We ran GFN1-xTB (tight binding) on monoclinic Ag<sub>3</sub>Br<sub>4</sub>Cl [#8] (remark: doubtful: it relaxed to a cell whose proportions differ from the given one's by over 8%) and found that its cell volume (Z = 2) is 446.2 Å³. When monoclinic NaCoTiO<sub>4</sub> [#11] is calculated with r²SCAN, the volume of the conventional unit cell (Z = 2) is 158.9 Å³. We ran GGA-PBEsol on CuO [Fm-3m] and found that its volume of the conventional unit cell is 72.91 Å³ and its number of atoms in the cell is 8. When Zn2Si2AsP3 [C2] is calculated with r2SCAN+rVV10, the volume of the unit cell is 309.3 Å³ and the number of formula units Z is 2. We ran r2SCAN+U on tetragonal Li<sub>2</sub>NiSnO<sub>4</sub> [#119] and found that its unit cell volume is 152.5 Å³, its number of formula units Z is 2 and its volume per atom is 9.530 Å³. When hexagonal PtAu [#187] is calculated with EAM (force field), the conventional cell volume (Z = 1) is 32.18 Å³. When tetragonal MgLaPd<sub>2</sub>Ga [#119] is calculated with rev-vdW-DF2, the cell volume is 208.0 Å³, the number of atoms in the cell is 10 and the volume per atom is 20.80 Å³. When monoclinic InS [#12] is calculated with r²SCAN, the unit cell volume is 199.5 Å³ and the number of atoms in the cell is 8. When BaAu2 [P6/mmm] is calculated with GGA-PBEsol, the volume of the conventional unit cell is 81.36 Å³ and the number of formula units Z is 1. When B20 NiSi [#198] is calculated with GGA-PBEsol, the unit cell volume is 89.24 Å³ and the number of formula units Z is 4. When orthorhombic SrHfF<sub>6</sub> [#67] is calculated with r²SCAN, the cell volume V (32 atoms) is 436.2 Å³. When cubic RhSbSe [#198] is calculated with r2SCAN+rVV10, the unit cell volume (12 atoms) is 238.3 Å³ and the volume per atom is 19.86 Å³. We ran r²SCAN on Ti15TcS32 [Cm] and found that its volume of the unit cell is 1889 Å³ and its number of formula units Z is 2. When monoclinic LiMn<sub>2</sub>F<sub>6</sub> [#14] is calculated with GGA-PBE, the volume of the unit cell is 215.6 Å³ and the number of atoms in the cell is 18. We ran GGA-PBEsol on SiSn [R3m] and found that its conventional cell volume (hexagonal axes) is 1453 Å³ and its number of atoms in the cell is 54. When tetragonal PmB<sub>4</sub> [#127] is calculated with r²SCAN, the unit cell volume (20 atoms) is 212.8 Å³. When P8SeS3 [Cm] is calculated with rVV10, the volume of the unit cell is 509.6 Å³, the number of formula units Z is 2 and the volume per atom is 21.23 Å³. We ran GGA-PBEsol on orthorhombic TiSi [#65] and found that its cell volume V is 56.43 Å³ and its number of formula units Z is 2. When wurtzite BeO [#186] is calculated with rev-vdW-DF2, the conventional cell volume is 27.84 Å³ and the number of atoms in the cell is 4. We ran r²SCAN on rhombohedral HBO<sub>2</sub> [#146] and found that its unit cell volume (hexagonal axes) is 266.4 Å³ and its number of atoms in the cell is 36. We ran PET-MAD-S 1.6+D3(BJ) (machine-learned potential) on monoclinic ordered Al<sub>0.625</sub>In<sub>0.125</sub>Ga<sub>0.25</sub>Te<sub>0.25</sub>Se<sub>0.75</sub> [#6] and found that its conventional cell volume is 424.6 Å³ and its number of atoms in the cell is 16. When rhombohedral Li<sub>4</sub>Ga [#166] is calculated with r²SCAN, the conventional cell volume (hexagonal axes, Z = 3) is 247.0 Å³ and the volume per atom is 16.47 Å³. When tetragonal Bi<sub>2</sub>O<sub>2</sub>Se [#139] is calculated with r2SCAN+D4, the unit cell volume (10 atoms) is 183.9 Å³. When hexagonal NaAl<sub>3</sub> [#194] is calculated with r²SCAN, the conventional cell volume is 482.9 Å³ and the number of atoms in the cell is 24. When tetragonal ordered Zr<sub>0.5</sub>Ti<sub>0.5</sub>O<sub>2</sub> [#119] is calculated with MACE-MPA-0 (machine-learned potential), the unit cell volume (12 atoms) is 161.0 Å³. When tetragonal Mg<sub>3</sub>Ag<sub>7</sub>Ga<sub>2</sub> [#139] is calculated with r²SCAN, the unit cell volume (24 atoms) is 412.3 Å³. When orthorhombic Ca<sub>2</sub>PbO<sub>4</sub> [#55] is calculated with r²SCAN, the unit cell volume is 193.2 Å³, the number of formula units Z is 2 and the volume per atom is 13.80 Å³. When 2H-TaSe<sub>2</sub> [#194] is calculated with r2SCAN+rVV10, the unit-cell volume is 133.4 Å³ and the number of atoms in the cell is 6. We ran optB86b-vdW on cubic CaTiO<sub>3</sub> and found that its volume of the conventional unit cell is 57.35 Å³ and its number of atoms in the cell is 5. When orthorhombic Li<sub>2</sub>SrCrN<sub>3</sub> [#61] is calculated with r²SCAN, the volume of the conventional unit cell (56 atoms) is 697.2 Å³ and the volume per atom is 12.45 Å³. When CdTiNSb [P3m1] is calculated with GGA-PBE, the unit-cell volume (4 atoms) is 93.51 Å³. We ran rVV10 on triclinic C<sub>20</sub>H<sub>16</sub>Br<sub>2</sub> [#2] and found that its unit cell volume is 388.6 Å³ and its number of formula units Z is 1.